Simulation summary

Calculations on B$_{4}$Cd$_{2}$Hf$_{3}$ (P-3m1) with r²SCAN+rVV10 yield a magnetic moment of 0.00 μB/formula unit.
Calculations on Ca$_{2}$CoNiP$_{4}$Pd$_{2}$ (C222) with HISS (remark: another spin order may be lower) yield a magnetic moment of 1.85 μB/formula unit.
With r2SCAN, we obtain for RhSnTe (P2$_{1}$/c) a magnetic moment of 0.00 μB/formula unit.
With PBE, we obtain for BaCe$_{4}$Rh$_{5}$ (Cmcm) a magnetic moment of 0.00 μB/formula unit.
Calculations on Se$_{4}$Ta (P4/mcc) with PBEsol yield a magnetic moment of 0.00 μB/formula unit.
With PBEsol, we obtain for Ag2NiGaF8 (Cmmm) (remark: another spin order may be lower) a magnetic moment of 1.14 μB/formula unit.
With r²SCAN+U, we obtain for B$_{4}$Cs$_{3}$Fe$_{3}$O$_{12}$ (P-43m) (remark: the magnetic order is undecided) a magnetic moment of 5.00 μB/formula unit.
With HSE06, we obtain for CrCu$_{3}$La$_{2}$P$_{4}$ (P-4m2) (remark: another spin order may be lower) a magnetic moment of 4.75 μB/formula unit.
With r²SCAN+U, we obtain for CaF$_{9}$Ni$_{2}$Tl$_{3}$ (P-3m1) a magnetic moment of 0.00 μB/formula unit.
Calculations on CuFe$_{2}$O$_{6}$Ta (R3) with r2SCAN yield a magnetic moment of 0.00 μB/formula unit.
With r²SCAN+rVV10, we obtain for Ti2Al2C (P-3m1) a magnetic moment of 0.00 μB/formula unit.
Calculations on CoLiNaO$_{3}$ (C2/c) with r²SCAN+U yield a magnetic moment of 0.00 μB/formula unit.
Calculations on Br$_{5}$MnRb$_{3}$ (I4/mcm) with r²SCAN+U+rVV10 yield a magnetic moment of 0.00 μB/formula unit.
With r²SCAN+U, we obtain for MnO$_{4}$VZn (Imma) a magnetic moment of 6.00 μB/formula unit.
With r2SCAN, we obtain for Co4Rh (I4/m) a magnetic moment of 8.60 μB/formula unit.
Calculations on L21 Co$_{2}$GeMn with OFR2 yield a magnetic moment of 5.0 μB/formula unit.
Calculations on Fe$_{5}$TaTi$_{4}$ (P4/mmm) with r2SCAN yield a magnetic moment of 0.00 μB/formula unit.
Calculations on alpha-PbO2-type manganese(II) fluoride with r²SCAN+U yield a magnetic moment of 0.00 μB/formula unit.
Calculations on sinoite (disilicon dinitride oxide) with r2SCAN yield a magnetic moment of 0.00 μB/formula unit.
Calculations on GdO$_{4}$Ru (P2$_{1}$/c) with HSE06 (remark: not the ground state) yield a magnetic moment of 10.00 μB/formula unit.
With r2SCAN, we obtain for FePt$_{8}$V$_{2}$ (C2/m) a magnetic moment of 1.78 μB/formula unit.
With r2SCAN, we obtain for CoO$_{6}$SeSr (P312) (remark: another spin order may be lower) a magnetic moment of 1.00 μB/formula unit.
Calculations on Fe$_{6}$SiSn (P4/mmm) with PBEsol yield a magnetic moment of 11.01 μB/formula unit.
With r2SCAN, we obtain for SSe$_{2}$Y$_{3}$ (Immm) a magnetic moment of 0.00 μB/formula unit.